## two-layer WSe₂
r²SCAN+rVV10 results
normal stiffness: 70.7 GPa/nm
shear stiffness: 24.4 GPa/nm
gap between the layers' outermost nuclei: 3.26 Å